DFT results

* SiC<sub>2</sub>N<sub>6</sub>H<sub>12</sub>F<sub>6</sub> (space group C2/m): HSE theoretical lowest direct bandgap 6.76 eV
* Rb3Sm2HoTe6 (space group C2/m): HSE (remark: 4f levels left out) theoretical lowest direct bandgap 2.54 eV